Simulation summary

formula & symmetry & case & method & remark & result \\
\hline
SrPd$_{3}$O$_{4}$ & #223 & - & r2SCAN & - & plasmonic quality −ε1/ε2 at 633 nm 0.01; sunlight absorbed by an opaque piece 60 %; daylight through a 10 nm film 48 %; mean interband ε2 from 800 to 2500 nm 12 \\
Co$_{3}$Al$_{3}$Si & #166 & Ga replacing Si, sublattice concentration 1/4 & LDA & doubtful & net spin moment of the cell 0.960 μB \\
La$_{2}$Y$_{3}$Au$_{2}$ & #12 & - & r2SCAN & - & mean Bader basin volume (La) 31.7 Å³; mean Bader basin volume (Y) 23.3 Å³; mean Bader basin volume (Au) 37.6 Å³ \\
ordered WRu$_{3}$Al$_{0.5}$Ga$_{1.5}$ & #107 & - & SCAN+rVV10 & - & theoretical band gap 0.00 eV \\
La2Ag2O2TeSe & P4mm & Mg on La's site, site 1b at 0.5 0.5 0.6, in the growth that favours it most & r2SCAN with HSE06 band edges & - & formation energy with Fermi level in mid gap 0.86 eV \\
SrNiIn$_{2}$ & #63 & - & r2SCAN & - & states at the Fermi level 0.56 per eV per atom \\
KSrFeCl$_{5}$ & #15 & - & r2SCAN+U+rVV10 & - & Curie Weiss temperature -1.0 K \\
SrB$_{2}$HfO$_{6}$ & #167 & - & r2SCAN+D3(BJ) & - & mean electronic relative permittivity 3.124; long-wavelength refractive index (mean over directions) 1.768; birefringence (extraordinary less ordinary index) -0.127 \\